Simulation summary

| Compound | Symmetry | System | Theory | Result | measured |
|---|---|---|---|---|---|
| Ca5Au2 | P-1 | Sr substituting for Ca (3-fold site), 1 in 20 | DFT (r2SCAN) | substitution energy 0.1 eV | - |
| Sb6S3Se2Te4 | Cm | under 4.5 GPa pressure | rVV10 | longest distance from Te to its first shell of neighbours 3.142 Å; change in volume -9.443 % | - |
| Ni12SnSb3 | P4/mmm | - | DFT (r2SCAN) | nearest neighbours (Ni–Sb) 2.59 Å; nearest neighbours (Ni–Ni) 2.60 Å; nearest neighbours (Ni–Sn) 2.61 Å | - |
| (101) Cu2GaAlS4 surface | I-4 | terminated by Cu over S, Cu, S and Ga, from the bulk band edges | hybrid DFT (HSE06) | surface ionization energy 6.0 eV | - |
| Ti2Rh | I4/mmm | (001) biaxial strain, ε = -1.2% | HISS | theoretical band gap 0.0 eV | unstrained Ti2Rh (phase not stated): band gap 0 eV (a metal, no gap) |
| Fe3Ni7 | C2/m | (001) biaxial strain, ε = +4.5% | HSE03 | density of states within about 0.2 eV of the Fermi level 0.236 states/eV per atom; spin polarisation near the Fermi level 0.61 %; largest spin moment on one atom 3.515 μB | - |
| Ti10Sb6P | P-31m | - | DFT (r2SCAN) | mean Bader charge (Ti) 1.11 e; mean Bader charge (Sb) -1.56 e; mean Bader charge (P) -1.74 e | - |
| EuTiO3Br | C2/m | - | DFT (r2SCAN) | hole mass (along b) 2.4 m_e; hole mass (at 17° from the normal to the ab plane) 3.5 m_e; hole mass (at 17° from a) 9.0 m_e | - |